According to r²SCAN+rVV10, PdCo$_2$La$_6$ [No. 162] has a mean Bader atomic volume of lanthanum of 34.6 Å^3, a mean Bader atomic volume of cobalt of 23.9 Å^3 and a mean Bader atomic volume of palladium of 31.5 Å^3. At the r2SCAN level, LaH2At [Pmmn] shows a mean Bader atomic volume of lanthanum of 21.5 Å^3, a mean Bader atomic volume of hydrogen of 8.6 Å^3 and a mean Bader atomic volume of astatine of 41.2 Å^3. At the r2SCAN level, IrFe$_3$Si$_4$ [No. 146] shows a mean Bader atomic volume of iron of 10.7 Å^3, a mean Bader atomic volume of iridium of 19.1 Å^3 and a mean Bader atomic volume of silicon of 10.6 Å^3. According to r2SCAN, AlGa$_2$Pd$_6$ [No. 136] has a mean Bader atomic volume of palladium of 16.9 Å^3, a mean Bader atomic volume of gallium of 11.6 Å^3 and a mean Bader atomic volume of aluminum of 5.2 Å^3.